DFT results

At the DD-RSH-CAM level, LiAgWO₄ (I4̄) shows a calculated minimum direct band gap of 6.894 eV.

At the rVV10 level, ZrHf₂S₂Se₄ (C2) shows a calculated minimum direct band gap of 1.171 eV.